DFT results

HSE06 run on trigonal Eu1 O6 Pd1 Sb1 (P-31c) finished: computed direct band gap = 2.86 eV
GW (G0W0 from r2SCAN) run on monoclinic lead zirconate titanate 50/50 (Pb2ZrTiO6) (Cm) finished: computed direct band gap = 4.36 eV, quasiparticle weight at the valence band maximum = 0.77, Z_CBM = 0.81, computed fundamental gap including spin–orbit effects = 4.03 eV, computed minimum vertical band gap in the presence of SOC = 4.14 eV
r2SCAN0 run on monoclinic thallium gallium selenide (C2/c) finished: computed direct band gap = 2.97 eV
HSE06 run on RbIn2Sn2Cl7 (Imm2) finished: computed direct band gap = 2.36 eV, computed fundamental gap including spin–orbit effects = 2.21 eV, computed minimum vertical band gap in the presence of SOC = 2.21 eV
HSE06 run on monoclinic Br6 Sr2 Zn1 (P2_1/c) finished: computed direct band gap = 4.88 eV, computed fundamental gap including spin–orbit effects = 4.84 eV
HSE06 run on orthorhombic Br2 I2 Li2 Mg1 (Cmmm) finished: computed direct band gap = 4.60 eV, computed fundamental gap including spin–orbit effects = 4.33 eV, computed minimum vertical band gap in the presence of SOC = 4.44 eV
HSE06 run on rhombohedral In4 P4 S1 Zn1 (R3m) finished: computed direct band gap = 1.38 eV
HSE06 run on orthorhombic Cu2 Mg1 S2 Se2 Si1 (Fmm2) finished: computed direct band gap = 2.42 eV, computed fundamental gap including spin–orbit effects = 2.41 eV
HSE06 run on TiTcO4 (C2/m) finished: computed direct band gap = 2.18 eV
HSE06 run on monoclinic Ag2 Ga2 S1 Se3 (C2) finished: computed direct band gap = 1.65 eV, computed fundamental gap including spin–orbit effects = 1.61 eV
r2SCAN run on triclinic I6 O18 Rb3 Y1 (P-1) finished: computed direct band gap = 3.90 eV, computed fundamental gap including spin–orbit effects = 3.79 eV
HSE06 run on CaSn2S3 (P-3m1) finished: computed direct band gap = 0.89 eV, computed fundamental gap including spin–orbit effects = 0.85 eV, computed minimum vertical band gap in the presence of SOC = 0.85 eV
HSE06 run on cubic Gd1 Pt1 Sb1 (F-43m) finished: computed direct band gap = 0.78 eV
HSE06 run on cubic Cr2 Mg1 Te4 (Fd-3m) finished: computed direct band gap = 1.32 eV, computed fundamental gap including spin–orbit effects = 0.32 eV
HSE06 run on cubic Ag3 Hf1 Li1 S4 (P-43m) finished: computed direct band gap = 2.89 eV, computed fundamental gap including spin–orbit effects = 2.43 eV, computed minimum vertical band gap in the presence of SOC = 2.81 eV
HSE06 run on C3H4N9O3Rb (P-1) finished: computed direct band gap = 3.63 eV, computed fundamental gap including spin–orbit effects = 3.63 eV